Simulation summary

## Ba7Cu3 [P63mc]
r2SCAN results
magnetic polarization J: 0.007 T
spin polarization at the Fermi level: -5 %

## Ce2HSe2F [P-6m2]
r2SCAN results
magnetic polarization J: 0.20 T